formula & symmetry & theory & remark & result \\
\hline
ordered CdS0.75Te0.25 & #8 & LDA & - & unit cell volume 423.8 Å³; number of atoms in the cell 16 \\
lithium chlorate & #148 & rev-vdW-DF2 & - & unit cell volume (hexagonal axes, Z = 6) 353.7 Å³ \\
N2OSiZr & #9 & SevenNet-0+D3(BJ) (machine-learned potential) & - & unit cell volume (20 atoms) 313.1 Å³ \\
delafossite AgAlO2 & R-3m & vdW-DF2 & - & unit cell volume (hexagonal axes) 147.3 Å³; number of formula units Z 3 \\
AuH3K & #139 & MS1 & - & unit cell volume (20 atoms) 300.1 Å³ \\
L12 Pd3Pt & - & PBEsol & - & unit cell volume 58.45 Å³; number of formula units Z 1 \\
In3GaSbAs3 & Pmm2 & PBEsol & - & unit cell volume 226.4 Å³; number of formula units Z 1 \\
CuMg24Ni7O32 & #123 & r²SCAN+U & - & unit cell volume 591.4 Å³; number of atoms in the cell 64; volume per atom 9.240 Å³ \\
AgBi2RbSn & #107 & r2SCAN & - & unit cell volume (10 atoms) 323.5 Å³ \\
NaHS & P21/m & WC & - & unit cell volume 99.06 Å³; number of formula units Z 2 \\
BCSi2Ti6 & #12 & MACE-MPA-0 (machine-learned potential) & - & unit cell volume (20 atoms) 273.7 Å³ \\
B2BeO4 & #9 & HSE06 & - & unit cell volume (Z = 8) 395.4 Å³; volume per atom 7.060 Å³ \\
CuGa5Se8 & #111 & PBE & - & unit cell volume (Z = 1) 348.4 Å³ \\
thorium tritelluride & #11 & r²SCAN+D3(BJ) & - & unit cell volume (Z = 2) 286.6 Å³ \\
CaCl5CsMg & #15 & r²SCAN+rVV10 & - & unit cell volume (32 atoms) 1012 Å³; volume per atom 31.62 Å³ \\
ordered Hf3.5Ti0.5CN & #25 & MACE-MPA-0 (machine-learned potential) & - & unit cell volume (12 atoms) 187.3 Å³ \\
ordered Hf0.5Zr0.5S0.25Se1.75 & #156 & rev-vdW-DF2 & - & unit cell volume (12 atoms) 295.5 Å³ \\
neon & #229 & HSE06+D3 & doubtful: two programs disagree under rVV10 & unit cell volume 36.22 Å³; number of atoms in the cell 2 \\
C26H26S2 & #2 & rVV10 & - & unit cell volume (54 atoms) 489.0 Å³ \\
CrNSiW & #25 & SevenNet-0 (machine-learned potential) & doubtful: it relaxed to a cell whose proportions differ from the given one's by over 8% & unit cell volume 48.32 Å³; number of formula units Z 1 \\
Cd2P3SbSi2 & #5 & PBEsol & - & unit cell volume 365.5 Å³; number of formula units Z 2; volume per atom 22.84 Å³ \\
Ge3Br2I4 & P-3m1 & optB88-vdW & - & unit cell volume (Z = 1) 317.2 Å³; volume per atom 35.24 Å³ \\
Al2LaO6Y & #44 & PBEsol & - & unit cell volume 209.4 Å³; number of atoms in the cell 20; volume per atom 10.47 Å³ \\
Cr5KN4O2 & #164 & r2SCAN & - & unit cell volume 118.7 Å³; number of atoms in the cell 12 \\